{"formula": "Li6Ho(BO3)3", "sg": "P21/c", "case": "Ho on Li's site, site 4e at 0.43 0.0 0.32, in the growth that favours it most", "xc": "r2SCAN with HSE06 band edges", "remark": "further charges may be stable", "formation energy (EF = Eg/2) [eV]": 1.12}